## SnTe [Pm-3m]
r²SCAN+rVV10 results
unscreened plasma energy of free electrons: 6.77 eV
lowest plasmon: 15.55 eV
sunlight absorbed by an opaque piece: 37 %
daylight through a 10 nm film: 14 %
mean interband ε2 from 800 to 2500 nm: 16

## Al3Ni6Si [P2_1/m]
r2SCAN results
unscreened plasma energy of free electrons: 4.66 eV
least unscreened plasma energy over polarisations: 3.86 eV
lowest plasmon: 18.72 eV
plasmonic quality −ε1/ε2 at 633 nm: 0.30
sunlight absorbed by an opaque piece: 39 %
daylight through a 10 nm film: 36 %

## Sn2AuP [R3m]
r2SCAN results
unscreened plasma energy of free electrons: 6.78 eV
least unscreened plasma energy over polarisations: 6.30 eV
lowest plasmon: 13.76 eV
plasmonic quality −ε1/ε2 at 633 nm: 0.78
sunlight absorbed by an opaque piece: 26 %
daylight through a 10 nm film: 15 %

## Nb3HfMg4N8 [R-3m]
r2SCAN results
unscreened plasma energy of free electrons: 4.34 eV
least unscreened plasma energy over polarisations: 2.54 eV
lowest plasmon: 1.79 eV
width of clear window above plasmon: 0.60 eV
sunlight absorbed by an opaque piece: 56 %
daylight through a 10 nm film: 86 %

## NiCrV2 [P4/mmm]
r2SCAN results
unscreened plasma energy of free electrons: 3.82 eV
least unscreened plasma energy over polarisations: 3.37 eV
lowest plasmon: 15.75 eV
sunlight absorbed by an opaque piece: 40 %
daylight through a 10 nm film: 16 %
width of hyperbolic range: 0.00 eV

## ordered Hf0.5Ti0.5Ru [P4/mmm]
r2SCAN results
unscreened plasma energy of free electrons: 4.42 eV
lowest plasmon: 10.68 eV
sunlight absorbed by an opaque piece: 45 %
daylight through a 10 nm film: 13 %
width of hyperbolic range: 0.00 eV
mean interband ε2 from 800 to 2500 nm: 21

## NiAgTe [F-43m]
r2SCAN results
unscreened plasma energy of free electrons: 5.01 eV
lowest plasmon: 14.59 eV
sunlight absorbed by an opaque piece: 50 %
daylight through a 10 nm film: 41 %
mean interband ε2 from 800 to 2500 nm: 12

## BaAg6Ga2 [P4/mmm]
r2SCAN results
unscreened plasma energy of free electrons: 5.09 eV
least unscreened plasma energy over polarisations: 4.68 eV
lowest plasmon: 7.51 eV
plasmonic quality −ε1/ε2 at 633 nm: 0.77
sunlight absorbed by an opaque piece: 31 %
daylight through a 10 nm film: 32 %

## Ga2Ni4YLa2 [C2/m]
r2SCAN results
unscreened plasma energy of free electrons: 2.95 eV
least unscreened plasma energy over polarisations: 2.32 eV
lowest plasmon: 12.89 eV
plasmonic quality −ε1/ε2 at 633 nm: 0.08
sunlight absorbed by an opaque piece: 40 %
daylight through a 10 nm film: 24 %

## CoNbB4 [P6/mmm]
r2SCAN results
unscreened plasma energy of free electrons: 3.52 eV
least unscreened plasma energy over polarisations: 2.97 eV
lowest plasmon: 23.86 eV
sunlight absorbed by an opaque piece: 43 %
daylight through a 10 nm film: 22 %
width of hyperbolic range: 0.00 eV

## HfNbGe2Sb2 [P4mm]
r2SCAN results
unscreened plasma energy of free electrons: 3.18 eV
least unscreened plasma energy over polarisations: 1.73 eV
lowest plasmon: 18.26 eV
sunlight absorbed by an opaque piece: 50 %
daylight through a 10 nm film: 17 %
width of hyperbolic range: 0.00 eV

## Ni2Y3Si4 [C2/m]
r2SCAN results
unscreened plasma energy of free electrons: 3.15 eV
least unscreened plasma energy over polarisations: 2.38 eV
lowest plasmon: 16.16 eV
sunlight absorbed by an opaque piece: 49 %
daylight through a 10 nm film: 30 %
width of hyperbolic range: 0.00 eV

## Sc6Al2CO [Fm-3m]
r2SCAN results
unscreened plasma energy of free electrons: 3.02 eV
lowest plasmon: 0.64 eV
interband onset: 0.85 eV
width of clear window above plasmon: 0.21 eV
sunlight absorbed by an opaque piece: 52 %
daylight through a 10 nm film: 18 %

## CuPdBa2 [P2_1/m]
r2SCAN results
unscreened plasma energy of free electrons: 3.45 eV
least unscreened plasma energy over polarisations: 2.86 eV
lowest plasmon: 6.02 eV
plasmonic quality −ε1/ε2 at 633 nm: 0.09
sunlight absorbed by an opaque piece: 52 %
daylight through a 10 nm film: 42 %

## SnSbTe4 [C2/m]
r²SCAN+rVV10 results
unscreened plasma energy of free electrons: 5.67 eV
least unscreened plasma energy over polarisations: 2.50 eV
lowest plasmon: 16.57 eV
plasmonic quality −ε1/ε2 at 633 nm: 0.25
sunlight absorbed by an opaque piece: 33 %

## Ca4Zn2In [R-3m]
r2SCAN results
unscreened plasma energy of free electrons: 3.22 eV
least unscreened plasma energy over polarisations: 3.10 eV
lowest plasmon: 10.63 eV
plasmonic quality −ε1/ε2 at 633 nm: 0.97
sunlight absorbed by an opaque piece: 34 %
daylight through a 10 nm film: 44 %